orthorhombic HfSe10Zr (No. 38)
functional: DFT (LDA)
unit-cell volume (24 atoms): 590.9 Å³